DFT results

crystal & symmetry & case & method & result \\
\hline
CrSnO4 (100) & I-4m2 & 3.8 Å thick & PBEsol+DMFT & Sommerfeld coefficient 93.54 mJ/(mol K²) \\
Mg6AgIn2 & C2/m & - & r2SCAN & E above hull 51 meV per atom; cohesion energy 2.09 eV per atom; density of states at the Fermi level 0.35 per eV per atom; band-structure Sommerfeld coefficient γ_band 7.38 mJ/(mol K²); volumetric mass density 4.16 g/cc \\
ScCo6Ge6 & P-62m & - & r2SCAN & E above hull 31 meV per atom; cohesion energy 4.49 eV per atom; density of states at the Fermi level 0.31 per eV per atom; band-structure Sommerfeld coefficient γ_band 9.6 mJ/(mol K²); volumetric mass density 8.31 g/cc \\
AlB2-type MgB2 & - & - & r2SCAN & specific heat (300 K) 1.09 J g⁻¹ K⁻¹; electronic part of the specific heat 0.6 J/(mol K) \\